DFT results

At the DFT-r2SCAN level, cubic barium metastannate (space group Pm-3m, No. 221) shows a B/G ratio of 1.54, a longitudinal sound velocity of 6.42 km s⁻¹, a v_t of 3.79 km s⁻¹, a Debye-averaged speed of sound of 4.20 km s⁻¹, a Debye temperature of 517 K and a κ_min of 1.3 W/(m·K). In experiments on it, the longitudinal speed of sound is 6150 m/s (cubic, single crystal, 298 K), the transverse speed of sound is 3814 m/s (cubic, ceramic, ultrasonic pulse-echo) and the Debye temperature is 522 K (cubic, ceramic, from elastic constants).
According to DFT-r2SCAN, Zn2GeSiN4 (space group I-42m) has a hull distance of 73 meV/atom, a cohesive energy (E_coh) of 4.41 eV per atom and a density of 5.57 g cm⁻³.
According to PET-OMAD-S (machine-learned potential), AlAs2In2Sb (space group Cm, No. 8) has an atomic volume of 28.2 Å^3/atom.
According to DFT-r2SCAN, Ba3Co(CN)3 (space group P63/m) (at 300 K) has a median lifetime of phonons carrying heat along the best-conducting direction of 12 ps.
At the HSE06+SOC level, n-type conduction in tungstyl chloride (WO2Cl2) (space group Pmc21, No. 26) shows a maximum PF/τ at 300 K of 7.7 ×10¹⁰ W/(m K² s), a maximum PF/τ at 600 K of 15 ×10¹⁰ W/(m K² s) and a maximum PF/τ at 900 K of 22 ×10¹⁰ W/(m K² s).
At the PET-OMat-S (machine-learned potential) level, B6Ge (space group R-3m, No. 166) shows a minimum optical phonon frequency ω_min at the Γ point (imaginary modes negative) of 135.6 cm-1.
According to r2SCAN with HSE06 band edges, carbon substituting for arsenic (CAs) in AsGePZn (space group Cc, No. 9) has an acceptor level (−1/0) above E_v of 0.03 eV and an acceptor level (−1/0) below E_c of 1.58 eV.
At the DFT-r2SCAN level, Cd2F6Rb (space group P-31m, No. 162) shows an atomic volume of 19.4 Å^3/atom.